DFT results

Crystal, Symmetry, Functional, Linear specific heat coefficient γ [mJ/(mol K²)]
cubic Ni3Ag5Au4In4, P-43m, PBEsol+DMFT, 18.70
cubic YNi4Cd, F-43m, PBEsol+DMFT, 13.830